{"compound": "NdNiSi2", "space_group": "Cmcm", "method": "DFT (r2SCAN)", "unit cell volume (Z = 4) [Å³]": 274.7}
{"compound": "ScInSe2", "space_group": "R3m, #160", "method": "DFT (r2SCAN)", "unit-cell volume (hexagonal axes) [Å³]": 306.8, "number of formula units Z": 3}
{"compound": "HfTiSSe3", "space_group": "Pm, #6", "method": "rev-vdW-DF2", "volume of the conventional unit cell [Å³]": 135.1, "number of formula units Z": 1}
{"compound": "BiPt2Te3", "space_group": "P3m1", "method": "optB86b-vdW", "volume of the conventional unit cell [Å³]": 153.1, "number of formula units Z": 1}
{"compound": "tungsten triselenide (WSe3)", "space_group": "P-421m, #113", "method": "PET-MAD-S 1.6 (machine-learned potential)", "remark": "doubtful", "conventional cell volume [Å³]": 619.7, "number of formula units Z": 4, "volume per atom [Å³]": 38.73}
{"compound": "Ca3Al2Si3O12", "space_group": "Ia-3d", "method": "AM05", "unit cell volume [Å³]": 1669, "number of atoms in the cell": 160}
{"compound": "NiFe", "space_group": "Pm-3m, #221", "method": "MEAM (force field)", "conventional cell volume (Z = 1) [Å³]": 23.23}
{"compound": "AuZn2", "space_group": "I4/mmm, #139", "method": "DFT (r2SCAN)", "unit cell volume (Z = 2) [Å³]": 91.62, "volume per atom [Å³]": 15.27}